When Fm-3m Au(100) on R-3 Y6WO12(11-20), fit 2 is calculated with r2SCAN+rVV10 with HSE06 band edges (remark: this method failed a lab check: a barrier's change between two metals on one substrate), the electron barrier is 2.44 eV and the hole barrier is 1.98 eV.
When Y2MgPdO6 (R-3) is calculated with r2SCAN, the field gradient Vzz (Y) is 13.2 ×10²¹ V/m², the field gradient's asymmetry (Y) is 0.00, the field gradient Vzz (Mg) is 0.81 ×10²¹ V/m², the field gradient's asymmetry (Mg) is 0.00, the quadrupole coupling size (Mg) is 3.89 MHz and the highest NQR line (Mg) is 1.17 MHz.
We ran HSE06 on Ba$_4$Mg$_2$PtAuSn$_4$ (Imm2) and found that its energy of formation is -0.6 eV/atom.
We ran r2SCAN on CaY$_2$Ni$_4$Al$_2$ (C2/m) and found that its permittivity at 633 nm (ε1) is -3.4 and its permittivity at 633 nm (ε2) is 15.
When Sc$_3$ZnAl$_3$ (Imm2) is calculated with r2SCAN, the log moment slope with log volume is 0.09 and the hydrostatic bulk modulus is 80.6 GPa.
We ran r2SCAN on VFe14Al (Cmmm) and found that its states at the Fermi level per eV per atom of its element (V 3d) is 0.48, its states at the Fermi level per eV per atom of its element (Fe 3d) is 0.46 and its states at the Fermi level per eV per atom of its element (Al 3p) is 0.33.
We ran r2SCAN+U on CaFe$_2$O$_4$ (Pmmn) and found that its energy above hull is 46 meV/atom and its density is 4.19 g/cm³. When CaFe2O4 (Pnma) is measured, the density is 4.68 g/cm³.
We ran vdW-DF-cx on LaTaSbO6 (P312) and found that its density of states within about 0.2 eV of the Fermi level is 0.485 states/eV per atom.